Simulation summary

With rev-vdW-DF2, we obtain for monoclinic ordered Zn₀.₇₅Mg₀.₂₅O (No. 8) a unit cell volume of 194.8 Å³ and a number of atoms in the cell of 16.

Calculations on tetragonal Sc₃CuAl₂ (No. 123) with PBEsol yield a unit-cell volume (Z = 1) of 108.9 Å³.

With r²SCAN, we obtain for scheelite-type barium tungsten oxide (No. 88) a conventional cell volume of 404.0 Å³ and a number of formula units Z of 4.

With HSE06, we obtain for tetragonal Zn₂InPN₄ (No. 82) a cell volume (Z = 2) of 184.8 Å³ and a volume per atom of 11.55 Å³.

With r²SCAN+rVV10, we obtain for monoclinic Ga₄Al₅Sb₉ (No. 5) a volume of the unit cell of 1039 Å³ and a number of atoms in the cell of 36.

Calculations on BaPtAs2 (Cmcm) with SevenNet-l3i5 (machine-learned potential) yield a volume of the unit cell of 383.9 Å³ and a number of atoms in the cell of 16.

With PBEsol, we obtain for orthorhombic Sr₂LiAuIn₄ (No. 38) a unit cell volume (Z = 2) of 401.5 Å³.

Calculations on cubic ScPdCuZn (No. 216) with LAK yield a volume of the conventional unit cell of 257.9 Å³ and a number of atoms in the cell of 16.

Calculations on KLaTi2O6 (Imm2) with MACE-MPA-0+D3(BJ) (machine-learned potential) yield a volume of the conventional unit cell (20 atoms) of 237.7 Å³.

Calculations on monoclinic CaGe₂VO₇ (No. 5) with r²SCAN+U yield a cell volume V of 267.1 Å³ and a number of atoms in the cell of 22.

With PBE, we obtain for Ni2MnIn (Fm-3m) a conventional cell volume (Z = 4) of 221.9 Å³.

Calculations on Sn2Cd2SSe3 (R3m) with r²SCAN yield a unit-cell volume (hexagonal axes) of 585.4 Å³, a number of formula units Z of 3 and a volume per atom of 24.39 Å³.

Calculations on MnMoCl4 (P422) with r²SCAN+U yield a unit cell volume of 331.7 Å³ and a number of atoms in the cell of 12.

Calculations on tetragonal Ti₃HfIn₂ (No. 123) with PBEsol yield a unit cell volume of 113.1 Å³ and a number of formula units Z of 1.

Calculations on orthorhombic platinum monosilicide with PBE yield a cell volume of 122.9 Å³ and a number of formula units Z of 4.

Calculations on monoclinic Cs₃Fe₃O₄(SeO₃)₂ (No. 5) with PBE yield a volume of the conventional unit cell (Z = 2) of 851.0 Å³.

Calculations on monoclinic LiVF₆ (No. 12) with PBEsol yield a volume of the conventional unit cell (Z = 2) of 215.6 Å³.

Calculations on triclinic Ba₂TlInBr₅Cl (No. 1) with r²SCAN yield a volume of the unit cell of 419.5 Å³ and a number of formula units Z of 1.

Calculations on orthorhombic InGa₄As₄Bi (No. 44) with r²SCAN yield a conventional cell volume of 511.7 Å³ and a number of formula units Z of 2.

With vdW-DF, we obtain for inverse spinel magnesium gallium oxide (No. 74) a conventional cell volume of 307.4 Å³ and a number of atoms in the cell of 28.

Calculations on cubic Cs₃AgBr₄ (No. 221) with LDA yield a cell volume of 308.3 Å³, a number of formula units Z of 1 and a volume per atom of 38.54 Å³.

Calculations on monoclinic Se (elemental selenium) (No. 9) with r²SCAN+rVV10 yield a volume of the unit cell (20 atoms) of 586.0 Å³ and a volume per atom of 29.30 Å³.

With LDA, we obtain for GaAlN2 (R-3m) a unit cell volume (hexagonal axes, 12 atoms) of 104.0 Å³ and a volume per atom of 8.670 Å³.

Calculations on vacancy-ordered double perovskite cesium hexachlorotellurate(IV) with revPBE+D3 yield a unit cell volume of 1244 Å³ and a number of atoms in the cell of 36.

With rev-vdW-DF2, we obtain for Ge2Te3 (C2/c) a unit cell volume (20 atoms) of 631.4 Å³.

With PET-OMat-S (machine-learned potential), we obtain for trigonal TaTiMoP₃ (No. 156) a unit-cell volume (6 atoms) of 91.32 Å³.

With LDA, we obtain for ZrSi7C8 (P3m1) a unit cell volume of 173.6 Å³ and a number of atoms in the cell of 16.

With MACE-MPA-0 (machine-learned potential), we obtain for Cs2LiGaCl6 (R-3m) a unit cell volume (hexagonal axes) of 1688 Å³ and a number of atoms in the cell of 60.

With LDA, we obtain for rhombohedral ordered Sn₀.₄Si₀.₆ (No. 166) a cell volume V (hexagonal axes) of 731.8 Å³ and a number of atoms in the cell of 30.

With PET-OMat-S (machine-learned potential), we obtain for monoclinic TiWGa₆ (No. 12) a conventional cell volume (Z = 2) of 250.0 Å³.

Calculations on orthorhombic Ga₂O₃ (gallium sesquioxide) (No. 62) with r²SCAN yield a unit cell volume (20 atoms) of 231.7 Å³.

With PET-MAD-S 1.6 (machine-learned potential), we obtain for Cs2PtI6 (Fm-3m) a unit-cell volume of 1526 Å³ and a number of formula units Z of 4.